With r2SCAN+U, we obtain for radium lanthanum iron oxide (RaLaFeO4) (I4mm, No. 107) an unsigned on-site spin magnetic moment (Fe, w/ SOC) of 3.78 Bohr magnetons.
Calculations on Ca6 N2 Pb1 Se1 (Fm-3m, No. 225) (temperature: 600, bands: hse06, carriers: holes, doping: 19) with phonons at Γ and the response to a field (r2SCAN+rVV10) yield a static dielectric constant used in AMSET of 37.0 and a ħω_po of 26 meV.
Calculations on LiC5H3O4N2·H2O (P1, No. 1) with r²SCAN (remark: signs depend on the cell's orientation) yield a SHG coefficient d16 of 0.33 pm/V, a SHG coefficient d12 of -0.06 pm/V, a SHG coefficient d32 of 0.02 pm/V and a SHG coefficient d14 of -0.01 pm/V.
With MS1, we obtain for a neutral Bi vacancy in BiSb2Te4 (R-3m) (28-atom cell, from the pure elements) (remark: doubtful: it includes the strain energy of another functional's geometry) a ΔEf of -0.50 eV.
With r²SCAN, we obtain for rhenium gallium silicide (ReGaSi) (P4/nmm, No. 129) a convex hull distance ΔE_hull of 0.0 meV/atom, an energy of cohesion of 5.34 eV/atom, a density of 11.55 g/cm^3 and a ΔEf with SOC of -0.295 eV/atom.
Calculations on LiAgAl (P3m1) with r²SCAN yield a Fermi-level density of states of 0.21 per eV per atom.
With r²SCAN, we obtain for intermetallic Mg3CdPb2 (P-4m2, No. 115) an average volume per atom of 26.9 Å3/atom.
Calculations on C10H15N5O2 (P-1, No. 2) with r2SCAN+rVV10 yield a single-crystal elastic constant C44 of 5.2 GPa, a single-crystal elastic constant C55 of 9.5 GPa, a single-crystal elastic constant C66 of 5.1 GPa, a single-crystal elastic constant C14 of 0.9 GPa, a single-crystal elastic constant C15 of 2.4 GPa and a single-crystal elastic constant C16 of 2.0 GPa.
Calculations on lead mercury chloride (PbHgCl4) (C2/c, No. 15) with r2SCAN+rVV10 yield a convex hull distance ΔE_hull of 27 meV/atom, an energy of cohesion of 2.64 eV/atom, a density of 5.61 g/cm^3 and a ΔEf with SOC of -1.069 eV/atom.
With DFT-LDA, we obtain for Ge2As2Te5 (P-3m1) (-1.5% uniaxial strain along [11-20]) a minimum optical phonon frequency ω_min at the Γ point (imaginary modes negative) of -49.69 cm-1.
With r²SCAN, we obtain for Na1 P2 S6 Sc1 (Fdd2, No. 43) (at T = 300 K) a κL along a of 0.71 W m⁻¹ K⁻¹, a phonon thermal conductivity along b of 1.2 W m⁻¹ K⁻¹ and a κL,c of 1.6 W m⁻¹ K⁻¹.
Calculations on Ni5Al3 (Pbam) with r²SCAN yield an optical dielectric constant (real part, 633 nm) of -6.6 and an imaginary permittivity ε″ at 633 nm of 18.
Calculations on As2 S1 Y3 (Immm, No. 71) with r²SCAN yield an Y 4d electron count per atom (filled states) of 2.0, an As 4s electron count per atom (filled states) of 1.5, an occupied As 4s band center relative to the Fermi level of -11.33 eV, an As 4p electron count per atom (filled states) of 4.0, an occupied As 4p band center relative to the Fermi level of -3.21 eV and a S 3p electron count per atom (filled states) of 4.7.
With SevenNet-l3i5+D3(BJ) (machine-learned potential), we obtain for TaNb2P3 (Imm2) a minimum optical phonon frequency ω_min at the Γ point (imaginary modes negative) of 62.00 cm-1.
With r²SCAN, we obtain for potassium chromium oxide (K2Cr2O7) (C2/c, No. 15) a single-crystal elastic constant C44 of 6.8 GPa, a single-crystal elastic constant C55 of 12.6 GPa, a single-crystal elastic constant C66 of 8.5 GPa, a single-crystal elastic constant C15 of -3.4 GPa, a single-crystal elastic constant C25 of -4.8 GPa and a single-crystal elastic constant C35 of 5.1 GPa.
Calculations on Cu2 Mg1 S1 Si1 Te3 (Cm, No. 8) (at T = 600 K) with r2SCAN+rVV10 yield an ω at 50% κph accumulation (100 nm grains) of 38 cm-1 and an ω at 90% κph accumulation (100 nm grains) of 84 cm-1.
Calculations on tin tantalum niobium sulfide (SnTaNbS6) (Cm, No. 8) with SevenNet-0 (machine-learned potential) yield an average volume per atom of 24.8 Å3/atom.
With r²SCAN, we obtain for silver zinc fluoride (AgZnF3) (P4/mbm, No. 127) a Vzz at the Ag nucleus of 7.15 ×10²¹ V/m², an EFG asymmetry parameter η at the Ag site of 0.40, a Vzz at the Zn nucleus of -0.039 ×10²¹ V/m², an EFG asymmetry parameter η at the Zn site of 0.00, an abs(CQ) for Zn of 0.115 MHz and a maximum zinc nuclear quadrupole resonance (NQR) frequency of 0.034 MHz.
With r²SCAN, we obtain for intermetallic CaNi4In6 (I-42m, No. 121) a net spin moment of 0.00 μB per atom.
Calculations on a tetragonal Zr5Te4(100)/β-YSF(0001) junction with r2SCAN+rVV10 yield a shortest interfacial contact distance of 2.18 angstrom and a dipole potential step across the interface of -0.493 eV.
With r2SCAN+U, we obtain for Ca1 Fe1 La1 O6 W1 (P1, No. 1) a m*_DOS (electrons) of 4.8 m0, a Nc at 300 K of 2.6e+20 cm^-3, a CB1–CB2 separation within the CBM spin channel of 0.09 eV, an energy of the opposite-spin conduction band minimum above the CBM of 0.02 eV, an effective mass of a hole (m*h) of 3.2 m0 and a density of states effective mass of holes of 4.0 m0.
Calculations on lanthanum iridium boride (La2Ir5B4) (Fmmm, No. 69) with r²SCAN yield a reflectivity at 450 nm of 46 %, a reflectivity at 550 nm of 50 %, a reflectivity at 633 nm of 53 % and a reflectivity at 650 nm of 53 %.
With GGA-PBEsol, we obtain for Be2 S2 Se3 Te1 Zn4 (C2, No. 5) a minimum optical phonon frequency ω_min at the Γ point (imaginary modes negative) of 61.39 cm-1, a relative permittivity εr (electronic contribution, averaged over directions) of 6.962 and a zero-frequency electronic refractive index (directional average) of 2.639.
Calculations on YScNiPt (F-43m) with r²SCAN yield an average volume of yttrium atoms by Bader partitioning of 14.1 Å³, an average volume of scandium atoms by Bader partitioning of 11.2 Å³, an average volume of nickel atoms by Bader partitioning of 20.2 Å³ and an average volume of platinum atoms by Bader partitioning of 28.6 Å³.